According to r2SCAN meta-GGA, Al1 Au1 Ca1 in P4/nmm has a L* (CIELAB colour) of 81, a CIELAB a* (+ red, − green) of -1, a CIELAB b* (+ yellow, − blue) of -5 and a chroma (C*ab) of 5.

At the r2SCAN meta-GGA level, Ge3 La1 Rh1 in I4mm shows a L* (CIELAB colour) of 78, a CIELAB a* (+ red, − green) of 1, a CIELAB b* (+ yellow, − blue) of 2 and a chroma (C*ab) of 2.

According to r2SCAN meta-GGA, Au1 Nb2 Rh1 in P4/mmm has a L* (CIELAB colour) of 83, a CIELAB a* (+ red, − green) of 1, a CIELAB b* (+ yellow, − blue) of 10 and a chroma (C*ab) of 10.

At the r²SCAN+rVV10 level, Ag1 Cu1 Te3 Y1 in P2₁/m shows a L* (CIELAB colour) of 63, a CIELAB a* (+ red, − green) of 1, a CIELAB b* (+ yellow, − blue) of -4 and a chroma (C*ab) of 4.

According to r2SCAN meta-GGA, ThCr2Si2-type SrRh₂As₂ has a L* (CIELAB colour) of 71, a CIELAB a* (+ red, − green) of 0.00, a CIELAB b* (+ yellow, − blue) of 4 and a chroma (C*ab) of 4.

At the r2SCAN meta-GGA level, Ag1 Sc2 Zn1 in Fm3̄m shows a L* (CIELAB colour) of 70, a CIELAB a* (+ red, − green) of 3, a CIELAB b* (+ yellow, − blue) of -2 and a chroma (C*ab) of 4.

At the r2SCAN meta-GGA level, BaRhSn in P213 shows a L* (CIELAB colour) of 76, a CIELAB a* (+ red, − green) of 0.00, a CIELAB b* (+ yellow, − blue) of 7 and a chroma (C*ab) of 7.

At the r2SCAN meta-GGA level, Ga1 Ni1 Sr1 Zn2 in Imm2 shows a L* (CIELAB colour) of 81, a CIELAB a* (+ red, − green) of 0.00, a CIELAB b* (+ yellow, − blue) of 6 and a chroma (C*ab) of 6.

At the r2SCAN meta-GGA level, Ba2Ag2Zn in C2/m shows a L* (CIELAB colour) of 84, a CIELAB a* (+ red, − green) of 1, a CIELAB b* (+ yellow, − blue) of 5 and a chroma (C*ab) of 5.

At the r2SCAN meta-GGA level, Ca1 Ge2 La1 Ru2 in P4mm shows a L* (CIELAB colour) of 75, a CIELAB a* (+ red, − green) of 3, a CIELAB b* (+ yellow, − blue) of 6 and a chroma (C*ab) of 7.

According to r2SCAN meta-GGA, Cu1 Mg3 Pt1 Y3 Zn1 in P6̄ has a L* (CIELAB colour) of 83, a CIELAB a* (+ red, − green) of -4, a CIELAB b* (+ yellow, − blue) of 5 and a chroma (C*ab) of 7.

At the r2SCAN meta-GGA level, La2 P1 Pt2 Sb1 in P3m1 shows a L* (CIELAB colour) of 70, a CIELAB a* (+ red, − green) of 3, a CIELAB b* (+ yellow, − blue) of 1 and a chroma (C*ab) of 3.